{"formula": "Mo2GaC MAX phase", "sg": "P63/mmc", "case": "+2% biaxial strain in the (0001) plane, other dimensions held", "xc": "DFT-PBEsol", "lowest optical phonon at the zone centre (negative if imaginary) [cm⁻¹]": 75.86}